Calculated properties

[r2SCAN] monoclinic W3Al2Si4 (#5): magnetic moment per formula unit = 0.00 μB
[r2SCAN+U] Zn2Al3CrO8 (R-3m): magnetic moment per formula unit = 0.00 μB